Calculated properties

Zn₂CdSSe₂ (P3m1) | LDA | volume of the conventional unit cell: 136.8 Å³ | number of formula units Z: 1 | volume per atom: 22.81 Å³
MgTiGa2 (P4/mmm) | PBEsol | volume of the conventional unit cell (4 atoms): 63.80 Å³ | volume per atom: 15.95 Å³
K₂CO₃ (P6₃/mcm) | HSE06 | volume of the conventional unit cell: 183.3 Å³ | number of formula units Z: 2
GaAu₃Ba₂ (Pmm2) | BLYP | volume of the conventional unit cell: 181.9 Å³ | number of atoms in the cell: 6
MgGe₂ (R-3m) | r2SCAN | volume of the conventional unit cell (hexagonal axes): 186.9 Å³ | number of formula units Z: 3
BaGe₃ (R-3m) | r2SCAN | volume of the conventional unit cell (hexagonal axes): 913.6 Å³ | number of formula units Z: 9
ordered Ga₀.₅Al₀.₅P₀.₂₅As₀.₇₅ (P-4m2) | PBEsol | volume of the conventional unit cell (8 atoms): 177.0 Å³ | volume per atom: 22.12 Å³
SrPt2Zn (R-3m) | r2SCAN | volume of the conventional unit cell (hexagonal axes, 36 atoms): 683.6 Å³ | volume per atom: 18.99 Å³
TiCu2Al3 (P4/mmm) | PBEsol | volume of the conventional unit cell: 82.98 Å³ | number of formula units Z: 1 | volume per atom: 13.83 Å³
ordered In₀.₂₅Al₀.₇₅P₀.₅Sb₀.₂₅As₀.₂₅ (Amm2) | HSE06 | volume of the conventional unit cell (16 atoms): 389.8 Å³
InAu₄Ca₅ (P4/mmm) | PET-OMAD-S (machine-learned potential) | volume of the conventional unit cell: 236.5 Å³ | number of formula units Z: 1
ordered GaSb₀.₂As₀.₈ (I-4m2) | r2SCAN | volume of the conventional unit cell: 478.2 Å³ | number of atoms in the cell: 20
GaRbCs₂F₆ (Fm-3m) | HSE06 | volume of the conventional unit cell (Z = 4): 788.1 Å³
ordered Ge₀.₅Si₀.₅O₂ (Cmmm) | PW91 | volume of the conventional unit cell: 106.8 Å³ | number of atoms in the cell: 12 | volume per atom: 8.898 Å³
Ta₃InB₈ (P6/mmm) | r2SCAN | volume of the conventional unit cell: 126.8 Å³ | number of atoms in the cell: 12 | volume per atom: 10.56 Å³
PdRa₂O₃ (Immm) | PET-MAD-S 1.6 (machine-learned potential) | volume of the conventional unit cell (Z = 2): 223.7 Å³